Calculated properties

[r²SCAN+rVV10] B0.967V0.033N (P63/mmc, No. 194), random substitutional alloy (remark: The cell didn't keep the structure that is given, since its atoms moved up to 1.1 Å from their sites, so its values are those of a distorted form): average B–N bond length = 1.45 Å, average V–N bond length = 1.86 Å